Computed values

YbRu2Si2 (space group I4/mmm, #139) / r2SCAN meta-GGA / magnetic moment: 0.00 μB per atom
YZrSbO6 (space group P-31c, #163) / rSCAN (remark: doubtful: it includes the strain energy of another functional's geometry) / energy relative to the P312 order: -3.101 meV/atom
ZrSb (space group P63/mmc) / r²SCAN+rVV10 / field gradient Vzz (Zr): -10.3 ×10²¹ V/m² / field gradient's asymmetry (Zr): 0.00 / quadrupole coupling size (Zr): 43.8 MHz / highest NQR line (Zr): 13.1 MHz / field gradient Vzz (Sb): 2.84 ×10²¹ V/m² / field gradient's asymmetry (Sb): 0.00
MnFeSi2 (space group P21, #4), (100)-oriented surface, FeSi termination above Si / r2SCAN meta-GGA / surface energy: 1.94 J/m²
YCuSnTe3 (space group Pnma, #62) / r²SCAN+rVV10 / hydrostatic bulk modulus: 40.6 GPa
K2EuGeSe5 (space group P21/c) / r²SCAN+rVV10 / elastic constant (C44): 10.9 GPa / elastic constant (C55): 16.6 GPa / elastic constant (C66): 11.6 GPa / elastic constant (C15): 0.3 GPa / elastic constant (C25): -3.7 GPa / elastic constant (C35): 3.0 GPa
Ca4MgTe5 (space group R-3m) / r²SCAN+SOC / valence spin splitting: 0.00 meV / valence spin splitting coefficient α: 0.00 eV Å / conduction spin splitting: 0.00 meV / conduction spin splitting coefficient α: 0.00 eV Å
Sr6YGa(BO3)6 (space group R-3, #148), (11-20)-oriented surface, SrO termination above Sr / r2SCAN meta-GGA / outer atoms move out from slab middle (Sr): -0.21 Å / outer atoms move out from slab middle (O): 0.00 Å
Ta5GaSn2 (space group I4/mcm) / r2SCAN meta-GGA / nearest neighbours (Ga–Ga): 2.59 Å / nearest neighbours (Ta–Ta): 2.59 Å / nearest neighbours (Ta–Ga): 2.75 Å / nearest neighbours (Ta–Sn): 2.80 Å
gadolinium chromate(V) (space group I4122, #98) / r²SCAN+U shifted to the HSE06 gap / refractive index at 589 nm (across c): 2.51 / refractive index at 589 nm (along c): 2.65
K5AgO2Po (space group P4/mmm) / HSE06 hybrid DFT / elastic Debye temperature: 188.4 K
BeGeN2 (space group Pna21, #33), substitutional Cr on the Ge site (CrGe), in equilibrium with the phases into which the crystal would decompose / r²SCAN with HSE06 band edges / formation energy with Fermi level in mid gap: 1.13 eV